DFT results

4H-SiC, nearest-neighbor C_Si–P_Si pair by hybrid DFT (HSE06) -> metastable transition level ε(+/0) measured from the VBM 3.00 eV, metastable donor ionization energy (+/0) 0.14 eV, metastable acceptor ionization energy (0/−) 2.93 eV, metastable transition level ε(0/−) measured down from the CBM 0.21 eV
o-HfO2 (Pca21), nearest-neighbor La_Hf–Ta_Hf pair by PBE0 -> metastable transition level ε(−/2−) measured from the VBM 5.70 eV, metastable transition level ε(2−/3−) measured from the VBM 5.62 eV
wurtzite ZnO (P63mc), Li on Zn's site next to N on O's site by DFT (r2SCAN) (remark: the host may rearrange around Li_Zn–N_O(+4)) -> metastable transition level ε(4+/3+) measured from the VBM -0.43 eV
β-Si3N4 (P63/m), nearest-neighbor C_N–Ge_Si pair by hybrid DFT (HSE06) (remark: some electrons of C_N–Ge_Si(-3) may be the host's own) -> metastable transition level ε(2−/3−) measured from the VBM 4.48 eV, metastable transition level ε(2−/3−) measured down from the CBM 1.30 eV